- Ba-Sn-Bi compound BaSn2Bi in Cm, No. 8: r2SCAN+rVV10 energy above the hull (EAH) 33 meV/atom, cohesive energy Ec 3.47 eV atom⁻¹, DOS(EF) 0.45 per eV per atom, band value of the electronic specific heat coefficient 4.24 mJ/(mol K²), theoretical density 7.47 g/cm3, formation energy E_f calculated with spin–orbit coupling (SOC) -0.549 eV atom⁻¹